Calculated properties

cubic Hf₄CN₃ (Pm3̄m) by MS0 → volume of the conventional unit cell (8 atoms) 92.93 Å³
cubic CsAt (Fm3̄m) by r2SCAN+rVV10 → volume of the conventional unit cell (Z = 4) 480.4 Å³